Computed values

## a-(Li2O)0.2(GeO2)0.8
r2SCAN+rVV10 results
remark: a learned potential made the glass
Cahill-Pohl minimum thermal conductivity at 300 K: 0.89 W/(m K)
Cahill minimum lattice thermal conductivity κ_min at high temperature: 0.98 W/(m K)
longitudinal elastic wave speed: 4.41 km s⁻¹
S-wave velocity: 2.52 km s⁻¹

## monoclinic Ag2BiF6 (space group #12)
r2SCAN with spin–orbit coupling results
spin-only saturation magnetization μ₀M_s: 0.08 T

## cubic Cl6NaRb2Sm (space group #225)
SCAN+rVV10 results
formation energy: -2.29 eV atom⁻¹

## monoclinic RuSc5 (space group #12)
DFT-HSE06 results
volume: 22.4 Å3/atom

## tetragonal InPd2Ta (space group #123)
DFT-r2SCAN results
abs(CQ) for Ta: 128 MHz
position of the highest-frequency peak in the tantalum NQR spectrum: 27.4 MHz
zz component of the In electric-field-gradient tensor in its principal axis system: -2.16 ×10²¹ V/m²
η of the EFG at In: 0.00
abs(CQ) for In: 40.3 MHz
position of the highest-frequency peak in the indium NQR spectrum: 6.71 MHz

## MgGe4V8O16F8 (space group P1)
r2SCAN+U shifted to the HSE06 gap results
calculated excess of the optical onset over the energy gap: 0.24 eV
energy at which direct absorption first reaches 10 per micrometre: 1.94 eV
ideal PCE at 0.5 μm absorber thickness (direct transitions only): 22.4 %

## monoclinic CsKO3Sn2 (space group #5)
DFT-r2SCAN results
wavenumber of the lowest-lying optical phonon at the Brillouin zone centre (negative if imaginary): 49.53 cm-1
orientationally averaged electronic relative permittivity εr,∞: 4.228
long-wavelength index of refraction (isotropic average): 2.056

## monoclinic Mn4NiO8 (space group #12)
r2SCAN+U results
shortest Mn–O distance: 1.86 Å
shortest Ni–O distance: 2.07 Å

## rhombohedral rhodium(III) fluoride (RhF3) (space group #167), native Rh interstitial
r2SCAN with HSE06 band edges results
number of unpaired electrons per defect of charge +3: 0.00
number of unpaired electrons per defect of charge +2: 1
number of unpaired electrons per defect of charge +1: 4
number of unpaired electrons per defect of charge 0: 5

## AlB2-type molybdenum diboride, (10-10) surface plane, terminated by a half layer of Mo, with B beneath
DFT-r2SCAN results
average surface stress (fxx + fyy)/2 (positive in tension): 3.6 N/m

## CdI2-type titanium(II) chloride (space group #164), (11-22) surface plane, terminated by a half layer of Cl, with Ti, 2 Cl and Ti beneath
r2SCAN+U+rVV10 results
local magnetic moment of the topmost Ti atoms: 1.50 Bohr magnetons

## rhombohedral Ba2O32Ta15 (space group #148)
DFT-r2SCAN results
remark: metallic, and in good metals electrons carry most of the heat
B/G: 1.85
P-wave velocity VP: 5.20 km s⁻¹
transverse speed of sound: 2.92 km s⁻¹
average speed of sound: 3.25 km s⁻¹
Debye temp.: 414 K
minimum phonon thermal conductivity: 1.1 W/(m K)

## orthorhombic AgO2Rb (space group #63)
DFT (LDA) results
orientationally averaged electronic relative permittivity εr,∞: 3.964
long-wavelength index of refraction (isotropic average): 1.991

## Tl2InNpI6 (space group R3)
r2SCAN+U results
volume: 48.2 Å3/atom

## CsGd(SO4)2 (space group R32)
DFT-r2SCAN results
n(Cs 5p) per atom summed over filled states: 6.0
centroid of the occupied Cs 5p PDOS (E_VBM = 0): -5.24 eV
n(Gd 5d) per atom summed over filled states: 1.1
centroid of the occupied Gd 5d PDOS (E_VBM = 0): -4.13 eV
n(Gd 4f) per atom summed over filled states: 7.1
centroid of the occupied Gd 4f PDOS (E_VBM = 0): -2.62 eV

## tetragonal Ga12HfY3 (space group #123)
DFT-r2SCAN results
first-neighbor distance r(Ga–Ga): 2.88 Å
shortest Hf–Ga distance: 2.88 Å
shortest Y–Ga distance: 2.97 Å

## monoclinic Al3AsSe3 (space group #8)
DFT-r2SCAN results
calculated density: 3.79 g cm⁻³
formation energy with respect to competing phases: 10 meV atom⁻¹
atomisation energy per atom: 3.92 eV atom⁻¹

## cubic Cr4NbW (space group #216)
DFT-r2SCAN results
remark: metallic, and in good metals electrons carry most of the heat
B/G: 3.58
P-wave velocity VP: 6.03 km s⁻¹
transverse speed of sound: 2.72 km s⁻¹
average speed of sound: 3.06 km s⁻¹
Debye temp.: 385 K
minimum phonon thermal conductivity: 1.1 W/(m K)

## MgTe (space group F-43m), interstitial Mg, in the growth that favours it most
r2SCAN+rVV10 with HSE06 band edges results
remark: further charges may be stable
formation energy (charge +2, Fermi level at VBM): -2.52 eV
formation energy (charge +1, Fermi level at VBM): -0.04 eV
formation energy (charge 0, Fermi level at VBM): 2.72 eV

## tetragonal Cu4Hg (space group #87)
DFT-HSE06 results
remark: without LO-TO splitting
highest Γ-point phonon frequency: 183 cm-1

## MgCdZn2Se4 (space group I-42m), N on Se's site
DD-RSH-CAM results
remark: further charges may be stable
charge-state transition level (+/0) referenced to the VBM: 0.27 eV
charge-state transition level (+/0) under the CBM: 2.82 eV
charge-state transition level (0/-) referenced to the VBM: 0.64 eV
charge-state transition level (0/-) under the CBM: 2.45 eV

## rhombohedral GdLaS2 (space group #166)
DFT-r2SCAN results
imaginary part of the dielectric constant due to interband transitions at 3 eV: 1.7
imaginary part of the dielectric constant due to interband transitions at 5 eV: 4.9

## monoclinic AsLaP4 (space group #11)
r2SCAN+D4 results
modulus of elasticity in shear: 30 GPa
Young's modulus: 77 GPa

## tetragonal CdFrLiPo2 (space group #119)
r2SCAN+rVV10 shifted to the HSE06 gap results
refractive index for 589 nm light polarised normal to the c axis: 2.96
nc(589 nm): 2.88